DFT results

According to N12-SX, PtSnS2TeSe (C2/m) ([010] axis strained uniaxially by -2.4%) has a computed Eg^dir of 1.547 eV.
At the r2SCAN meta-GGA level, Ga2Th (P6/mmm) shows a magnetization M of 0.00 μB/atom.
According to r2SCAN meta-GGA, Sr4Cu2WMoO12 (P4/m) (at 300 K) has a wavenumber below which vibrational modes carry 50% of the heat current of 61 1/cm and a wavenumber below which vibrational modes carry 90% of the heat current of 313 1/cm.
According to r2SCAN+D3(BJ), SnLi2Br6 (R-3) (under an applied pressure of 4 GPa) (remark: without LO-TO splitting) has a maximum zone-center phonon frequency (no LO-TO splitting) of 322 1/cm.
At the PET-OMAD-S+D3(BJ) (machine-learned potential) level, SrBi2O4 (C2/m) (+0.75% biaxial strain in the (100) plane) shows a minimum optical phonon frequency ω_min at the Γ point (imaginary modes negative) of 43.81 1/cm.
At the r2SCAN with HSE06 band edges level, the point defect Al_{Zn} in Zn2CaAs2 (P-3m1) shows a donor level (+/0) above Ev of 1.27 eV and a donor level (+/0) below Ec of 0.01 eV.
At the r2SCAN meta-GGA level, Sc(HPO4)(H2PO4)·H2O (P2_1/c) shows a ΔEf of -2.05 eV/atom.
At the Meep, on r2SCAN with the gap of HSE06 level, CrGaTeO6 (P4_2nm) (gap: HSE06, wavelength: 270, period: 74, width: 22, height: 111) shows an extinction ratio of the wire grid at 270 nm of 0.6 dB and an optical transmission through the wire-grid polarizer (WGP) at 270 nm of 94 %.